DFT results

| Formula | Space group | Method | Result |
|---|---|---|---|
| TlGaF₄ (thallium gallium fluoride) | No. 15 | r2SCAN | cell volume (Z = 4) 347.0 Å³; volume per atom 14.46 Å³ |
| Zn₃V₂N₅ (zinc vanadium nitride) | No. 36 | r2SCAN | cell volume (Z = 4) 458.8 Å³ |
| Mg₂Ge₃ZnS₆ | No. 10 | r2SCAN | volume of the conventional unit cell (Z = 1) 219.8 Å³ |
| EuBaNaSi₃O₉ | No. 19 | r2SCAN | unit cell volume 813.0 Å³; number of formula units Z 4 |